r2SCAN+rVV10 run on monoclinic B₃H₁₁LiN (Cc) finished: vibrational contribution to the free energy at 50 K = 216 meV/atom, vibrational contribution to the free energy at 100 K = 215 meV/atom, vibrational contribution to the free energy at 200 K = 209 meV/atom, vibrational contribution to the free energy at 298 K = 199 meV/atom, vibrational contribution to the free energy at 600 K = 151 meV/atom, vibrational contribution to the free energy at 1000 K = 51 meV/atom
r2SCAN meta-GGA run on tetragonal ErGa₄Ti₂ (I4/mmm) finished: Δa/a0 in percent at a ΔV/V0 of 1% = 0.29, percent expansion of the c axis for 1% volume expansion = 0.42
r2SCAN meta-GGA run on hexagonal S₂SnTi (P6₃/mmc) finished: density of states at the Fermi level = 0.31 per eV per atom
r2SCAN+rVV10 with HSE06 band edges run on alpha-SnSe (Pnma), Sb on Sn's site, in the growth that favours it most finished: midgap formation energy = 0.26 eV
r2SCAN+rVV10 run on film of hexagonal Pt₂Ge(101̄1) on hexagonal InGaO₃(101̄2) finished: minimum distance across the interface d_min = 1.77 angstrom, dipole potential step across the interface = -1.10 eV
r2SCAN meta-GGA run on ZrNbMo (Imma) (remark: metallic, and in good metals electrons carry most of the heat) finished: κel at room temperature from the Wiedemann–Franz relation = 30 W m⁻¹ K⁻¹, bulk/shear modulus ratio = 3.25, longitudinal acoustic velocity = 5.43 km/s, transverse acoustic velocity = 2.53 km/s, average elastic wave velocity vm = 2.85 km/s, θ_Debye = 317 K, glass limit of κ_lat = 0.82 W m⁻¹ K⁻¹
r2SCAN meta-GGA run on rhombohedral Ga₂Mg₃Se₆ (R3), (101̄1) slab finished: surface energy γ = 0.51 J/m^2
HSE06 hybrid DFT run on amorphous In2O3, Se on O's site, mean over sites (remark: this method failed its lab check; a learned potential made the glass) finished: (+1/0) level relative to the valence band maximum = 1.28 eV, (+1/0) level's depth below the conduction band minimum = 0.85 eV, (+2/0) level relative to the valence band maximum = 1.86 eV, (+2/0) level's depth below the conduction band minimum = 0.26 eV
MACE-MPA-0 (machine-learned potential) run on monoclinic BiHgOS (C2) finished: shear modulus (VRH average) = 16.37 GPa, polycrystalline Young's modulus (Hill) = 40.90 GPa, Poisson's ratio (Voigt–Reuss–Hill average) = 0.250, speed of sound (longitudinal, polycrystalline) = 2.432 km/s, transverse wave speed cT in a polycrystalline solid = 1.405 km/s, Debye temperature from elastic constants = 163.5 K
r2SCAN meta-GGA run on Zn2CrN3 (Cmc21), at 600 K finished: 3rd-order/2nd-order force ratio in percent for thermal displacements with classical statistics = 25, percent 4-phonon contribution to τ⁻¹ of heat-carrying phonons = 14, Wigner coherence term as a percentage of total κL = 3
r2SCAN meta-GGA run on rhombohedral LaPt₂Rh (R3̄m) finished: Im ε_inter at ħω = 0.5 eV = 96, Im ε_inter at ħω = 0.75 eV = 45, Im ε_inter at ħω = 1 eV = 38, Im ε_inter at ħω = 1.25 eV = 43, Im ε_inter at ħω = 1.5 eV = 42, Im ε_inter at ħω = 2 eV = 26
r2SCAN meta-GGA run on orthorhombic AcS₄Y₂ (Cmcm) finished: wavelength of the dip in R(λ) = 660 nm, R_min at the reflectivity dip = 8 %
r2SCAN meta-GGA run on monoclinic Ge₂Pd₈S (C2/m) finished: closest Pd–Ge contact distance = 2.40 angstrom, closest Pd–S contact distance = 2.46 angstrom
HSE06+D3 run on trigonal H₆Li₂O₆Pt (P3̄) finished: calculated band gap = 4.60 eV
r2SCAN meta-GGA run on orthorhombic Ca₄MgN₆Si₂ (Fddd), at a temperature of 300 K finished: median mean free path of heat-carrying phonons = 4.7 nm, median vg of heat-carrying phonons = 3.4 km/s, median lifetime of heat-carrying phonons = 1.5 ps
r2SCAN meta-GGA run on tetragonal Cu₄Ga₃La₂Zn (P4̄m2) finished: Im ε_inter at ħω = 3 eV = 8.3, Im ε_inter at ħω = 5 eV = 8.1
HSE06 hybrid DFT run on trigonal F₆SnZn₂ (P3̄1m) finished: calculated smallest valence-to-conduction band separation at the same k-point = 4.93 eV, calculated Eg^SOC = 4.45 eV, calculated direct gap Eg,dir with spin-orbit coupling included = 4.90 eV
r2SCAN meta-GGA run on CaYCuSe3 (Cmcm), (011) surface, ending in Cu over Se finished: outward relaxation of surface Cu atoms relative to the slab center = -0.32 angstrom
r2SCAN+rVV10 run on a-Si₃₃.₅Mg₃.₇O₄₇.₁N₁₅.₇ (remark: a learned potential made the glass) finished: optical dielectric constant = 2.59, static dielectric constant = 5.27
r2SCAN with HSE06 band edges run on CaTi2O4-type Al₂MgO₄, Al self-interstitial (remark: further charges may be stable) finished: 0–0 transition energy for hole capture starting from charge state +1 = 4.89 eV, relaxation energy for hole capture in charge state +1 = 1.78 eV, average phonon energy ⟨ħω⟩ for hole trapping at a defect of charge +1 = 77 meV, lower limit of the Huang-Rhys parameter for hole capture at q = +1 = 23.2, crossing-point barrier for nonradiative multiphonon hole capture by the center in charge state +1 = 1.36 eV, photoluminescence peak energy for radiative recombination of a valence-band hole with the defect in charge state +1 = 3.11 eV
GGA-PBEsol run on orthorhombic AlBa₃Sn₂Zn (Imm2) finished: atomic volume = 34.1 Å³/atom
HSE06 hybrid DFT run on tetragonal Au₂CCoMg (P4/mmm) (remark: doubtful: the run may have ended in a false, metastable or unconverged electronic or spin state) finished: min. optical phonon freq. at Γ (imag. as negative) = -50.50 1/cm
r2SCAN+rVV10 run on C8HKN4O2 (P21/c) finished: hole effective mass mh* at 8° from [001] = 3.9 m0, hole effective mass along b = 7.8 m0, mh at 8° to the (100) plane normal = 14 m0
r2SCAN meta-GGA run on orthorhombic ClO₄Y₃ (Cmcm) finished: E(VB) − E(VB−1) = 0.00 eV
r2SCAN meta-GGA run on triclinic CuKNaO₁₀Si₄ (P1̄), (010) slab, top layer O, then O, from the bulk band edges finished: surface ionisation energy = 5.13 eV
r2SCAN meta-GGA run on Y2Co2NiB6 (Cmmm) finished: Im ε_inter at ħω = 0.5 eV = 33, Im ε_inter at ħω = 0.75 eV = 41, Im ε_inter at ħω = 1 eV = 36, Im ε_inter at ħω = 1.25 eV = 37, Im ε_inter at ħω = 1.5 eV = 34, Im ε_inter at ħω = 2 eV = 20
HSE06 hybrid DFT run on tetragonal AuS₂Tl (P4/mbm) finished: calculated band gap = 0.78 eV
r2SCAN+rVV10 run on cubic BeTe₄Zn₃ (P4̄3m) finished: elastic constant C11 = 79.3 GPa, elastic constant C12 = 41.5 GPa, elastic constant C44 = 37.4 GPa
PBE0 run on orthorhombic Ba₂GeO₄ (Ama2), cell parameters taken from Sr₂GeO₄ finished: calculated min. direct gap = 6.381 eV
HSE06 hybrid DFT run on monoclinic HfO2 (P21/c), Lu on Hf's site next to interstitial Li (remark: some electrons of Lu_Hf–Li_i(-1) may be the host's own) finished: net magnetic moment of the defect with charge -1 = 1 Bohr magnetons
r2SCAN meta-GGA run on dolomite-type C₂CdMgO₆ (R3̄) finished: min. optical phonon freq. at Γ (imag. as negative) = 135.6 1/cm, mean clamped-ion dielectric constant = 2.927, mean long-wavelength refractive index = 1.711, double refraction (ne − no) = -0.205
PBEsol+SOC run on monoclinic Br₃Cl₃Rb₂V₂ (Pm) (remark: not the ground state) finished: total magnetic moment per atom = 0.60 Bohr magnetons per atom